Computed values

A random substitutional alloy of Sc<sub>3</sub>InN<sub>0.5</sub>C<sub>0.5</sub> (Pm-3m, cubic) was studied in r²SCAN, where its average Sc–N bond length equals 2.24 Å and its average Sc–C bond length equals 2.25 Å.
Within r²SCAN, a random substitutional alloy of GaAs<sub>0.036</sub>N<sub>0.964</sub> (P6<sub>3</sub>mc, hexagonal) is found to have an average Ga–N bond length of 1.96 Å and an average Ga–As bond length of 2.27 Å.
A random substitutional alloy of O<sub>0.027</sub>Te<sub>0.973</sub> (P3<sub>1</sub>21, trigonal) was studied in r2SCAN+rVV10, where its mean separation between nearest-neighbor tellurium atoms equals 2.85 Å and its average Te–O bond length equals 2.04 Å.
A random substitutional alloy of Y<sub>2</sub>O<sub>2.812</sub>Se<sub>0.188</sub> (Ia-3, cubic) was studied in r²SCAN, where its average Y–O bond length equals 2.31 Å and its average Y–Se bond length equals 2.64 Å.